Simulation summary

Ba2InNbO6 (space group Fm-3m) by r²SCAN -> E_form -2.90 eV atom⁻¹
NaLaZrO4 (space group P4/nmm) by GGA-PBEsol -> E_form -3.06 eV atom⁻¹
CoNiGa3 (space group Imma) by r²SCAN -> E_form -0.28 eV atom⁻¹
NbCuTe2 (space group P2_1/m) by SCAN+rVV10 (remark: doubtful: it includes the strain energy of another functional's geometry) -> E_form -0.37 eV atom⁻¹